Within GFN1-xTB (tight binding), 8H-carborundum ([1-100] axis strained uniaxially by -1.5%) is found to have an energy relative to the unstrained cell of 2.826 meV/atom and a uniaxial stress, positive in tension of -5.347 GPa. Within r²SCAN-L, zinc blende cadmium monosulfide [F-43m, No. 216] ((110) biaxial strain, ε = +1%) is found to have an energy relative to the unstrained cell of 1.299 meV/atom and a mean in-plane stress, positive in tension of 0.842 GPa. orthorhombic hafnium(IV) oxide [Pmn2_1, No. 31] (+2.25% shear, axes [100] and [010]) was studied in TM, where its energy relative to the unstrained cell equals 1.606 meV/atom and its shear stress equals 2.068 GPa. Within hybrid DFT (HSE06), infinite-layer LaNiO2 ((100) biaxial strain, ε = -2%) (remark: doubtful) is found to have an energy relative to the unstrained cell of 10.25 meV/atom and a mean in-plane stress, positive in tension of -6.497 GPa. tetragonal tin(IV) oxide [I4/m, No. 87] (+2.25% shear, axes [100] and [001]) was studied in DFT (r2SCAN), where its energy relative to the unstrained cell equals 1.540 meV/atom and its shear stress equals 1.434 GPa. Within OFR2, Ga7AlN4P4 [P3m1] (+1.12% shear strain between [0001] and [11-20]) is found to have an energy relative to the unstrained cell of 0.328 meV/atom and a shear stress of 0.585 GPa. Zn2SiO4-V [Imma] (+1.5% biaxial strain in the (001) plane) was studied in PET-OMAD-S (machine-learned potential), where its energy relative to the unstrained cell equals 3.478 meV/atom and its mean in-plane stress, positive in tension equals 3.603 GPa. W2Mo2S7Se [P3m1] (-0.75% biaxial strain in the (0001) plane) was studied in PET-OMAD-S+D3(BJ) (machine-learned potential), where its energy relative to the unstrained cell equals 1.797 meV/atom and its mean in-plane stress, positive in tension equals -2.332 GPa. Within DFT (r2SCAN), stannite Cu2CdSnTe4 ([001] axis strained uniaxially by -1.6%) is found to have an energy relative to the unstrained cell of 0.885 meV/atom and a uniaxial stress, positive in tension of -0.569 GPa. orthorhombic Ba2ZnO3 [Immm, No. 71] ([100] axis strained uniaxially by -1%) was studied in rigid-ion Morse (force field), where its energy relative to the unstrained cell equals 0.446 meV/atom and its uniaxial stress, positive in tension equals -0.823 GPa. tetragonal La2TiNbGe2 [P-4m2, No. 115] ((001) biaxial strain, ε = +2%) was studied in MACE-MPA-0 (machine-learned potential), where its energy relative to the unstrained cell equals 6.485 meV/atom and its mean in-plane stress, positive in tension equals 2.188 GPa. Within DFT (r2SCAN), ε-diindium trisulfide (+1% (10-10) biaxial strain, out-of-plane dimension fixed) is found to have an energy relative to the unstrained cell of 2.489 meV/atom and a mean in-plane stress, positive in tension of 1.736 GPa.